pyrochlore Hg2Nb2O7
functional: r²SCAN
C11: 258 GPa
C12: 122 GPa
C44: 79.6 GPa

Mn6InGaC2 (space group Fm-3m), +2% uniaxial strain along [001]
functional: GGA-PBEsol
lowest q = 0 optical phonon frequency ν_opt (minus sign if imaginary): 100.5 cm⁻¹

AlPN2 (space group P-4m2)
functional: TPSS
V/N: 10.8 A^3/atom

diamond(001) contacted by Cr3Si
functional: r²SCAN
γ_int: 5.13 J m-2

SrFe2(SO3)4 (space group P2/m)
functional: r2SCAN+U
largest magnetic moment from the spin density integrated over an atomic sphere: 4.02 μ_B

tetragonal C16H16BLiO20 (space group I-4, tetragonal)
functional: r2SCAN+rVV10
DOS effective mass md* of the conduction band: 22 m0
conduction-band effective DOS at 300 K: 2.6e+21 per cm³
gap to the next-higher conduction band: 0.00 eV
hole effective mass: 48 m0
mdh*: 19 m0
300 K effective density of valence-band states NV: 2.1e+21 per cm³

tetragonal Sc4RuPd (space group P4/mmm, tetragonal)
functional: r²SCAN
formation energy from the elements: -0.51 eV per atom

monoclinic ZrSn(PO4)2 (space group C2/m, monoclinic), Zr 3d5/2 photoelectron line
functional: HSE
binding energy EB (E_VBM = 0): 179.70 eV

monoclinic CoPtO4 (space group P21/c, monoclinic)
functional: r2SCAN+U
Co 3d partial density of states at the Fermi level per eV per Co atom: 0.30
Pt 5d partial density of states at the Fermi level per eV per Pt atom: 0.45
O 2p partial density of states at the Fermi level per eV per O atom: 0.34

VFeF6 (space group R-3), +2% biaxial strain in the (0001) plane
functional: optB88-vdW
calculated band gap Eg: 0.00 eV

β-Ga2O3(100) contacted by TiN
functional: r2SCAN with HSE06 band edges
remark: this method failed its lab check
electron injection barrier: 0.02 eV
hole injection barrier: 4.16 eV
expt.: TiN on Ga2O3 (β): Schottky barrier for electrons 0.98 eV (single crystal, (-201) face, Richardson plot)

Te30Ge28As23Se19 glass
functional: r2SCAN with HSE06's shift
remark: a learned potential made the glass
refractive index at 1550 nm: 3.903

tetragonal Ba2Pd4AgGe3 (space group P-4m2, tetragonal)
functional: r²SCAN
interband ε2 at 3 eV: 7.4
interband ε2 at 5 eV: 6.5

Mn2RhGe (space group F-43m)
functional: r²SCAN
color coordinate L*: 72
a* value: -1
yellowness (b*): 0.00
CIELAB chroma C*: 1

orthorhombic BaSr2CaS4 (space group Cmmm, orthorhombic), -3% biaxial strain in the (001) plane
functional: MS0
V/N: 26.9 A^3/atom

rhombohedral VSn (space group R-3m, rhombohedral)
functional: vdW-DF3-opt2
density of electronic states g(E) within roughly 0.2 eV on either side of the Fermi level: 1.304 states/eV per atom
mean Fermi speed: 2.789 10⁵ m/s
relative energy E_rel (reference: P6/mmm structure): 368.4 meV per atom

cubic ZrCo4Ga (space group F-43m, cubic)
functional: r²SCAN
Re εr at 633 nm wavelength: -0.86
Im(ε) at 633 nm: 33

Cs2RbGaO3 (space group C2/m)
functional: r²SCAN
dNN(Ga–O): 1.84 Å
dNN(Rb–O): 2.78 Å
dNN(Cs–O): 2.85 Å

AlAs(110) contacted by VSn2
functional: r²SCAN
γ_int: 0.98 J m-2

tetragonal Ba12Sr3Mg (space group P4/mmm, tetragonal)
functional: r²SCAN
density of electronic states at εF: 1.04 per eV per atom

orthorhombic mercury dichloride (space group Pnma, orthorhombic), on the r2SCAN+rVV10 structure
functional: HSE
remark: it relaxed far from the starting structure
calculated band gap Eg: 4.13 eV
expt.: band gap 4.4 eV

Fe2SbTe3 (space group Pm)
functional: r²SCAN
dNN(Fe–Sb): 2.54 Å
dNN(Fe–Te): 2.54 Å

SrSiO3 (space group Pm-3m), C on O's site
functional: HSE
remark: further charges may be stable
trap level Et − Ev (4+/0): 2.13 eV
trap depth Ec − Et (4+/0): 2.58 eV
trap level Et − Ev (0/-): 3.44 eV
trap depth Ec − Et (0/-): 1.28 eV
trap level Et − Ev (-/2-): 4.24 eV
trap depth Ec − Et (-/2-): 0.47 eV

rock salt magnesia, H interstitial adjacent to Sc incorporated on the Mg sublattice
functional: r²SCAN
remark: at or just beyond a band edge in HSE06
trap level Et − Ev (0/-): 6.12 eV

tetragonal Cu5PtNi2 (space group I4/mmm, tetragonal)
functional: GGA-PBEsol
density of electronic states g(E) within roughly 0.2 eV on either side of the Fermi level: 0.806 states/eV per atom
G_VRH: 68.05 GPa
Hill-averaged Young's modulus: 183.3 GPa
elastic constant C11: 253.5 GPa
elastic constant C12: 165.0 GPa
elastic constant C13: 179.0 GPa

monoclinic hafnium molybdate (space group C2/c, monoclinic), Mo on the Hf site
functional: r2SCAN with HSE06 band edges
remark: further charges may be stable
emission bandwidth at 300 K for hole capture by a center of charge +1: 0.59 eV

orthorhombic Mg2Rh2Ge (space group Immm, orthorhombic)
functional: r²SCAN
K0: 107 GPa

triclinic C4H5O3F3 (space group P-1, triclinic)
functional: r2SCAN+rVV10
2p orbital population per F atom (occupied states): 5.3
DOS-weighted average of E − E_VBM over occupied F 2p states: -5.09 eV

monoclinic Hg2Ge2As3P (space group C2, monoclinic)
functional: r2SCAN+rVV10
remark: metallic, and in good metals electrons carry most of the heat
bulk modulus divided by modulus of rigidity: 2.04
longitudinal sound velocity: 4.01 km s⁻¹
shear-wave speed cs: 2.18 km s⁻¹
Debye velocity: 2.44 km s⁻¹
Debye temperature θD: 251 K
minimal lattice thermal conductivity (k_min): 0.56 W m-1 K-1

CrH16C8O2Br2 (space group P-1)
functional: r2SCAN+rVV10
3d orbital population per Cr atom (occupied states): 4.5
DOS-weighted average of E − E_VBM over occupied Cr 3d states: -1.66 eV
1s orbital population per H atom (occupied states): 0.6
DOS-weighted average of E − E_VBM over occupied H 1s states: -6.73 eV
2p orbital population per C atom (occupied states): 2.7
DOS-weighted average of E − E_VBM over occupied C 2p states: -6.85 eV

triclinic C14H17N3 (space group P-1, triclinic)
functional: r2SCAN+rVV10
V/N: 9.2 A^3/atom

zircon-type ytterbium orthovanadate, (100) facet, 10.5 Å film
functional: DFT-LDA
remark: doubtful
workfunction: 7.35 eV